{"formula": "CaMgAl4", "sg": "F-43m", "xc": "isotropic Eliashberg theory in r2SCAN", "superconducting transition temperature from isotropic Eliashberg theory [K]": 1.9}